Simulation summary

compound & symmetry & theory & result \\
\hline
TlInTe & P3m1 & r2SCAN+rVV10 & unit cell volume 98.34 Å³; number of atoms in the cell 3; volume per atom 32.78 Å³ \\
VPtTe$_4$ & P$\bar{3}$m1 & DFT-PBEsol & unit cell volume (6 atoms) 149.2 Å³ \\